* Sr6PtAg5 in Cmmm, #65: DFT-r2SCAN real dielectric function ε1(633 nm) -0.17, imaginary relative permittivity (2nk) at 633 nm 11
* Ir2NbSi in Cmcm, #63: DFT-r2SCAN real dielectric function ε1(633 nm) 8.3, imaginary relative permittivity (2nk) at 633 nm 32
* Zr2MnGa in P4/mmm, #123: DFT-r2SCAN real dielectric function ε1(633 nm) -3.6, imaginary relative permittivity (2nk) at 633 nm 21
* Zr3Rh2In3 in P-62m: DFT-r2SCAN real dielectric function ε1(633 nm) -0.02, imaginary relative permittivity (2nk) at 633 nm 25
* Hf3Ni12Sn in P4/mmm, #123: DFT-r2SCAN real dielectric function ε1(633 nm) 0.18, imaginary relative permittivity (2nk) at 633 nm 34
* Ba3Zn4Ga4 in Immm, #71: DFT-r2SCAN real dielectric function ε1(633 nm) -2.6, imaginary relative permittivity (2nk) at 633 nm 12
* Sr3Au3Sn2 in Cmcm, #63: DFT-r2SCAN real dielectric function ε1(633 nm) -0.84, imaginary relative permittivity (2nk) at 633 nm 16
* FeCu4Zn5 in P4/mmm, #123: DFT-r2SCAN real dielectric function ε1(633 nm) -13, imaginary relative permittivity (2nk) at 633 nm 12
* Y5CS4 in I4/mmm, #139: DFT-r2SCAN real dielectric function ε1(633 nm) 0.43, imaginary relative permittivity (2nk) at 633 nm 5.4
* Ca3Ag2Zn in P4/mmm, #123: DFT-r2SCAN real dielectric function ε1(633 nm) -8.0, imaginary relative permittivity (2nk) at 633 nm 6.3
* Au2ZnSn in Pmmn, #59: DFT-r2SCAN real dielectric function ε1(633 nm) -6.3, imaginary relative permittivity (2nk) at 633 nm 20
* Y8Ge3SeS4 in R-3m: DFT-r2SCAN real dielectric function ε1(633 nm) 5.0, imaginary relative permittivity (2nk) at 633 nm 8.8
* Zr6Ni16Al7 in Fm-3m, #225: DFT-r2SCAN real dielectric function ε1(633 nm) -5.5, imaginary relative permittivity (2nk) at 633 nm 25
* CaPtGaSn in Cmc2_1, #36: DFT-r2SCAN real dielectric function ε1(633 nm) -1.4, imaginary relative permittivity (2nk) at 633 nm 16
* CaYRu2Si4 in Pm: DFT-r2SCAN real dielectric function ε1(633 nm) 4.4, imaginary relative permittivity (2nk) at 633 nm 13
* Zr2NiPtCu2In2 in P-4m2, #115: DFT-r2SCAN real dielectric function ε1(633 nm) 3.4, imaginary relative permittivity (2nk) at 633 nm 15
* Ba2AgAu4Ge3 in P-4m2, #115: DFT-r2SCAN real dielectric function ε1(633 nm) 0.58, imaginary relative permittivity (2nk) at 633 nm 21
* CeOs2 in Fd-3m: DFT-r2SCAN real dielectric function ε1(633 nm) -3.9, imaginary relative permittivity (2nk) at 633 nm 24
* La2Pt7 in R-3m, #166: DFT-r2SCAN real dielectric function ε1(633 nm) -4.2, imaginary relative permittivity (2nk) at 633 nm 27
* Ti2WGe2 in P4/mbm: DFT-r2SCAN real dielectric function ε1(633 nm) 2.3, imaginary relative permittivity (2nk) at 633 nm 18
* Cs2Au3Tl in Pmma, #51: DFT-r2SCAN real dielectric function ε1(633 nm) 2.3, imaginary relative permittivity (2nk) at 633 nm 18
* Sc3AlSi2 in Immm, #71: DFT-r2SCAN real dielectric function ε1(633 nm) 2.5, imaginary relative permittivity (2nk) at 633 nm 16
* Sr2Pt3ZnAs4 in P-4m2, #115: DFT-r2SCAN real dielectric function ε1(633 nm) -2.4, imaginary relative permittivity (2nk) at 633 nm 9.7
* ordered BaZn2In1.5Ga0.5 in P-4m2, #115: DFT-r2SCAN real dielectric function ε1(633 nm) -4.2, imaginary relative permittivity (2nk) at 633 nm 17